Calculated properties

SCAN gives CsAu3Te2 [P-3m1, no. 164] an energy of formation of -0.49 eV/atom.

r²SCAN+U gives VPoCl6 [R3, no. 146] an energy of formation of -1.13 eV/atom.

r2SCAN predicts that half-Heusler MgAgAs has an energy of formation of -0.39 eV/atom.

SevenNet-l3i5 (machine-learned potential) gives WVN [R3m] an energy of formation of -0.40 eV/atom.